Computed values

compound & symmetry & method & result \\
\hline
Ca2Pt9Ga6 & P6/mmm & DFT-r2SCAN & average Bader charge of Ca 1.50 e; average Bader charge of Pt -0.78 e; average Bader charge of Ga 0.68 e \\
Mo1 Nb3 & No. 123 & DFT-r2SCAN & average Bader charge of Nb 0.23 e; average Bader charge of Mo -0.68 e \\
Ag1 Cl8 Li2 Pt1 & No. 2 & DFT-r2SCAN & average Bader charge of Li 0.92 e; average Bader charge of Ag 0.84 e; average Bader charge of Pt 1.10 e; average Bader charge of Cl -0.47 e \\
Ba2 Ce1 O6 Ti1 & No. 12 & DFT-r2SCAN & average Bader charge of Ba 1.58 e; average Bader charge of Ce 2.29 e; average Bader charge of Ti 2.35 e; average Bader charge of O -1.30 e \\
Au2 Eu1 Ge2 & No. 139 & DFT-r2SCAN & average Bader charge of Eu 1.43 e; average Bader charge of Au -0.67 e; average Bader charge of Ge -0.04 e \\
ZrCo2Zn & P4/mmm & DFT-r2SCAN & average Bader charge of Zr 1.39 e; average Bader charge of Co -0.62 e; average Bader charge of Zn -0.16 e \\
Nb1 Pt1 Zn1 & No. 194 & DFT-r2SCAN & average Bader charge of Nb 1.11 e; average Bader charge of Pt -1.33 e; average Bader charge of Zn 0.22 e \\
Ag1 Gd1 In1 Y1 & No. 216 & DFT-r2SCAN & average Bader charge of Gd 1.32 e; average Bader charge of Y 1.54 e; average Bader charge of Ag -1.22 e; average Bader charge of In -1.64 e \\
Br5 Cs2 Li1 Sr1 & No. 36 & r2SCAN+rVV10 & average Bader charge of Cs 0.84 e; average Bader charge of Li 0.90 e; average Bader charge of Sr 1.59 e; average Bader charge of Br -0.83 e \\
Cu1 Hf4 Ni1 Sb2 & No. 6 & DFT-r2SCAN & average Bader charge of Hf 1.42 e; average Bader charge of Ni -1.54 e; average Bader charge of Cu -1.37 e; average Bader charge of Sb -1.38 e \\
Ba3 O9 Ru2 Sr1 & No. 15 & DFT-r2SCAN & average Bader charge of Ba 1.62 e; average Bader charge of Sr 1.58 e; average Bader charge of Ru 2.06 e; average Bader charge of O -1.17 e \\
Nb1 Ti2 Zr1 & No. 51 & DFT-r2SCAN & average Bader charge of Zr 0.38 e; average Bader charge of Ti 0.42 e; average Bader charge of Nb -1.21 e \\
C$_7$H$_{14}$CdN$_2$O$_{11}$P$_2$ & No. 2 & r2SCAN+rVV10 & average Bader charge of N -1.34 e; average Bader charge of H 0.48 e; average Bader charge of Cd 1.44 e; average Bader charge of C 0.36 e; average Bader charge of P 3.65 e; average Bader charge of O -1.39 e \\
Cu1 Hf1 & No. 129 & DFT-r2SCAN & average Bader charge of Cu -0.72 e \\
Fe3 Pt7 & No. 12 & DFT-r2SCAN & average Bader charge of Fe 0.94 e; average Bader charge of Pt -0.40 e \\
Mo1 Na4 O8 Sc3 & No. 166 & r2SCAN+U & average Bader charge of Na 0.86 e; average Bader charge of Sc 2.05 e; average Bader charge of Mo 1.85 e; average Bader charge of O -1.43 e \\
Y2MgBi & P4/mmm & r2SCAN+rVV10 & average Bader charge of Y 1.14 e; average Bader charge of Mg -0.38 e; average Bader charge of Bi -1.90 e \\
Au2 Ca3 Pd1 Sn3 & No. 189 & DFT-r2SCAN & average Bader charge of Ca 1.40 e; average Bader charge of Pd -1.00 e; average Bader charge of Au -1.39 e; average Bader charge of Sn -0.14 e \\
Ti3Pd4As4 & Pm & DFT-r2SCAN & average Bader charge of Ti 1.48 e; average Bader charge of Pd -0.42 e; average Bader charge of As -0.69 e \\
Au3 Cu2 & No. 12 & DFT-r2SCAN & average Bader charge of Cu 0.38 e; average Bader charge of Au -0.25 e \\
Ba1 Cu6 Sn2 & No. 123 & DFT-r2SCAN & average Bader charge of Ba 1.21 e; average Bader charge of Cu -0.09 e; average Bader charge of Sn -0.35 e \\
Ag2 Ba3 In3 & No. 63 & DFT-r2SCAN & average Bader charge of Ba 1.14 e; average Bader charge of Ag -0.78 e; average Bader charge of In -0.62 e \\
Ca5GaBi6 & C2/m & r2SCAN+rVV10 & average Bader charge of Ca 1.35 e; average Bader charge of Ga -0.08 e; average Bader charge of Bi -1.12 e \\
Ni1 Pt8 Y3 & No. 8 & DFT-r2SCAN & average Bader charge of Y 1.82 e; average Bader charge of Ni 0.16 e; average Bader charge of Pt -0.70 e \\
AgSe4 & P21/c & r2SCAN+rVV10 & average Bader charge of Ag 0.39 e; average Bader charge of Se -0.10 e \\
Bi2 In1 O6 Tl1 & No. 146 & DFT-r2SCAN & average Bader charge of Tl 1.59 e; average Bader charge of Bi 1.92 e; average Bader charge of In 1.94 e; average Bader charge of O -1.23 e \\
Ca3 P3 Pd2 & No. 63 & DFT-r2SCAN & average Bader charge of Ca 1.43 e; average Bader charge of Pd -0.65 e; average Bader charge of P -0.99 e \\
Ca2 Fe5 Mn3 O24 Sr6 & No. 3 & r2SCAN+U & average Bader charge of Sr 1.62 e; average Bader charge of Ca 1.64 e; average Bader charge of Mn 2.00 e; average Bader charge of Fe 1.97 e; average Bader charge of O -1.20 e \\
Cu2 Pt9 Ta1 & No. 123 & DFT-r2SCAN & average Bader charge of Ta 1.89 e; average Bader charge of Pt -0.32 e; average Bader charge of Cu 0.47 e \\
Ag2CuSbTe4 & I-42m & r2SCAN+rVV10 & average Bader charge of Ag 0.10 e; average Bader charge of Cu 0.22 e; average Bader charge of Sb 0.54 e; average Bader charge of Te -0.24 e \\
Cu1 Ni1 Pt1 S4 & No. 74 & DFT-r2SCAN & average Bader charge of Cu 0.60 e; average Bader charge of Ni 0.81 e; average Bader charge of Pt 0.55 e; average Bader charge of S -0.49 e \\
NbIrSe4 & Pmn21 & r2SCAN+rVV10 & average Bader charge of Ir 0.08 e; average Bader charge of Nb 1.72 e; average Bader charge of Se -0.45 e \\